Task: estimate the HSE06 result for M'-erbium tantalate (remark: 4f levels left out).
Answer: computed least direct gap 6.13 eV

Q: What does r²SCAN give for Ge<sub>3</sub>MgY<sub>4</sub> (#162)?
A: The formation energy is -0.82 eV per atom.